Simulation summary

Zr<sub>5</sub>Ga<sub>6</sub> (Cmmm, orthorhombic) by r2SCAN -> R(450 nm) 43 %, R(550 nm) 44 %, R(633 nm) 48 %, R(650 nm) 49 %
ScHf<sub>5</sub>N<sub>5</sub> (C2/m, monoclinic) by r2SCAN -> R(450 nm) 48 %, R(550 nm) 56 %, R(633 nm) 60 %, R(650 nm) 60 %
ZrTiW<sub>4</sub> (F-43m, cubic) by r2SCAN -> R(450 nm) 56 %, R(550 nm) 59 %, R(633 nm) 60 %, R(650 nm) 59 %
PuGa<sub>6</sub> (P4/nbm, tetragonal) by r2SCAN -> R(450 nm) 62 %, R(550 nm) 60 %, R(633 nm) 60 %, R(650 nm) 60 %
YPt<sub>3</sub>Si (P4mm, tetragonal) by r2SCAN -> R(450 nm) 52 %, R(550 nm) 57 %, R(633 nm) 62 %, R(650 nm) 63 %
Nb<sub>4</sub>ZnC<sub>2</sub>Sb (P-6m2, hexagonal) by r2SCAN -> R(450 nm) 50 %, R(550 nm) 52 %, R(633 nm) 55 %, R(650 nm) 56 %
TiFePtAl (F-43m, cubic) by r2SCAN -> R(450 nm) 54 %, R(550 nm) 47 %, R(633 nm) 49 %, R(650 nm) 49 %
Ta<sub>2</sub>C (P-31m, trigonal) by r2SCAN -> R(450 nm) 49 %, R(550 nm) 49 %, R(633 nm) 49 %, R(650 nm) 49 %
Y4ScRh5 (P4/mmm) by r2SCAN -> R(450 nm) 30 %, R(550 nm) 44 %, R(633 nm) 54 %, R(650 nm) 57 %
Ba<sub>2</sub>GeSi<sub>3</sub> (Fmmm, orthorhombic) by r2SCAN -> R(450 nm) 40 %, R(550 nm) 40 %, R(633 nm) 46 %, R(650 nm) 46 %
La<sub>2</sub>GaSi<sub>2</sub> (C2/m, monoclinic) by r2SCAN -> R(450 nm) 47 %, R(550 nm) 47 %, R(633 nm) 50 %, R(650 nm) 49 %
ThRhSi3 (I4mm) by r2SCAN -> R(450 nm) 51 %, R(550 nm) 55 %, R(633 nm) 53 %, R(650 nm) 53 %
ScFeRuP2 (I-4m2) by r2SCAN -> R(450 nm) 45 %, R(550 nm) 42 %, R(633 nm) 42 %, R(650 nm) 45 %
PdCu<sub>12</sub>Au<sub>3</sub> (P4/mmm, tetragonal) by r2SCAN -> R(450 nm) 56 %, R(550 nm) 65 %, R(633 nm) 70 %, R(650 nm) 72 %
SrCu<sub>2</sub>Ga (R-3m, rhombohedral) by r2SCAN -> R(450 nm) 51 %, R(550 nm) 56 %, R(633 nm) 72 %, R(650 nm) 73 %
YPt5 (Cmmm) by r2SCAN -> R(450 nm) 58 %, R(550 nm) 56 %, R(633 nm) 59 %, R(650 nm) 59 %